Simulation summary

DFT (r2SCAN) gives Y4Ni3In16 (P4/mmm, No. 123) an electrons per atom (filled shells, Y 4d) of 2.3, a band centre from the Fermi level (filled shells, Y 4d) of -2.48 eV, an electrons per atom (filled shells, Ni 3d) of 8.9, a band centre from the Fermi level (filled shells, Ni 3d) of -2.12 eV, an electrons per atom (filled shells, In 5s) of 1.1 and a band centre from the Fermi level (filled shells, In 5s) of -6.03 eV.